{"compound": "NH6AsO4", "space_group": "I-42d", "method": "SCAN", "unit cell volume [Å³]": 443.5, "number of atoms in the cell": 48}
{"compound": "monoclinic Ba₂HfZrSn₄O₁₄", "space_group": "C2, no. 5", "method": "SG4", "unit cell volume [Å³]": 701.2, "number of formula units Z": 2}
{"compound": "rhombohedral Al₇N₂P₄As", "space_group": "R3m, no. 160", "method": "r2SCAN+rVV10", "cell volume (hexagonal axes) [Å³]": 741.5, "number of formula units Z": 3}
{"compound": "monoclinic Rb₂NaTlBr₄", "space_group": "P2/m, no. 10", "method": "r2SCAN+rVV10", "unit cell volume [Å³]": 284.0, "number of formula units Z": 1, "volume per atom [Å³]": 35.50}
{"compound": "tetragonal LiSr₂PO", "space_group": "P4/mmm, no. 123", "method": "SevenNet-0+D3(BJ) (machine-learned potential)", "cell volume V [Å³]": 101.2, "number of atoms in the cell": 5, "volume per atom [Å³]": 20.24}
{"compound": "PtNi4Al5", "space_group": "P4/m", "method": "PBEsol", "unit cell volume [Å³]": 122.6, "number of atoms in the cell": 10}
{"compound": "monoclinic HfTi", "space_group": "C2/m, no. 12", "method": "PBE", "conventional cell volume [Å³]": 159.6, "number of formula units Z": 4}
{"compound": "orthorhombic YGa", "space_group": "Cmcm, no. 63", "method": "optB88-vdW", "unit cell volume [Å³]": 191.2, "number of formula units Z": 4}
{"compound": "monoclinic SnTiPt₂Se₈", "space_group": "P2/m, no. 10", "method": "r2SCAN+rVV10", "conventional cell volume [Å³]": 280.2, "number of atoms in the cell": 12}
{"compound": "orthorhombic HIrS₂", "space_group": "Pmn2₁, no. 31", "method": "r2SCAN+D3(BJ)", "unit cell volume [Å³]": 125.8, "number of formula units Z": 2}
{"compound": "hexagonal Hf₂TaC₂N", "space_group": "P6₃/mmc, no. 194", "method": "r2SCAN", "unit cell volume (Z = 2) [Å³]": 140.5}
{"compound": "perovskite KZnF₃", "method": "PBEsol", "conventional cell volume [Å³]": 66.41, "number of atoms in the cell": 5}
{"compound": "monoclinic Rb₂CePmS₄", "space_group": "P2/m, no. 10", "method": "r2SCAN+rVV10", "conventional cell volume (8 atoms) [Å³]": 232.6, "volume per atom [Å³]": 29.07}
{"compound": "monoclinic HfTe₃", "space_group": "P2₁/m, no. 11", "method": "r2SCAN+rVV10", "unit cell volume [Å³]": 232.9, "number of atoms in the cell": 8}
{"compound": "orthorhombic Rb₂Pt₃Te₄", "space_group": "Fmmm, no. 69", "method": "r2SCAN", "cell volume V (36 atoms) [Å³]": 1173}
{"compound": "cubic Sc₄As₃Se", "space_group": "Pm3̄m, no. 221", "method": "r2SCAN", "cell volume (Z = 1) [Å³]": 163.3, "volume per atom [Å³]": 20.41}